DFT results

InTi$_4$Te$_8$ (R-3m, rhombohedral) was studied in r2SCAN, where its magnon bandwidth equals 64 meV.

TiCoNi (P-3m1, trigonal) was studied in r2SCAN, where its magnon bandwidth equals 298 meV.

Within r²SCAN+U+rVV10, Tl2AgMnBr5 (Cmc21) is found to have a magnon bandwidth of 1.3 meV.

MgCr$_2$Al$_{10}$ (Cmcm, orthorhombic) was studied in r2SCAN, where its magnon bandwidth equals 338 meV.